Within PBEsol, tetragonal Ru4ZnGa5 (P4/mmm) is found to have a density of states within about 0.2 eV of the Fermi level of 0.578 states/eV per atom, a shear modulus (Hill average) of 77.60 GPa, a Young's modulus (Hill average) of 204.3 GPa, an elastic constant C11 of 266.7 GPa, an elastic constant C12 of 153.5 GPa and an elastic constant C13 of 134.0 GPa.
hexagonal Ti2Si (P-62m) was studied in OFR2, where its density of states within about 0.2 eV of the Fermi level equals 0.570 states/eV per atom.
Si2C3 (R3m) (at 4 GPa) was studied in LDA (remark: doubtful: the cell's symmetry or starting geometry may have kept it from a lower structure), where its density of states within about 0.2 eV of the Fermi level equals 0.137 states/eV per atom.
orthorhombic Na2CuSbS4 (Amm2) (+3% (001) biaxial strain, out-of-plane dimension fixed) was studied in r²SCAN (remark: doubtful), where its density of states within about 0.2 eV of the Fermi level equals 0.712 states/eV per atom and its energy relative to the unstrained cell equals 10.62 meV/atom.
orthorhombic ScTe2 (Immm) (+1% uniaxial strain parallel to [010]) was studied in MS-B86bl, where its density of states within about 0.2 eV of the Fermi level equals 0.318 states/eV per atom.
Within r²SCAN+rVV10, orthorhombic Hf2MnVPt4 (Cmmm) is found to have a density of states within about 0.2 eV of the Fermi level of 0.516 states/eV per atom, a spin polarisation near the Fermi level of 8.72 % and a largest spin moment on one atom of 4.050 μB.
Within WC, MoB3 (R-3m) (+1.6% biaxial strain in the (0001) plane) is found to have a density of states within about 0.2 eV of the Fermi level of 0.120 states/eV per atom.
Within MS1, monoclinic MoRu6 (C2/m) is found to have a density of states within about 0.2 eV of the Fermi level of 1.022 states/eV per atom.
Within HSE12s, orthorhombic TiFe2Si3 (Cmmm) is found to have a density of states within about 0.2 eV of the Fermi level of 0.375 states/eV per atom.
hexagonal ε-NbN (at p = 6 GPa) was studied in HSE06, where its density of states within about 0.2 eV of the Fermi level equals 0.384 states/eV per atom.
monoclinic In2Cu3SnSb3 (Cm) (-1.5% uniaxial strain parallel to [010]) was studied in vdW-DF-cx (remark: doubtful), where its density of states within about 0.2 eV of the Fermi level equals 0.456 states/eV per atom.
Within optB88-vdW, WMnFeAl (F-43m) (-1% biaxial strain in the (001) plane) is found to have a density of states within about 0.2 eV of the Fermi level of 0.219 states/eV per atom, a mean Fermi velocity of 2.201 10⁵ m/s, an energy relative to the unstrained cell of 3.789 meV/atom and a mean in-plane stress, positive in tension of -4.822 GPa.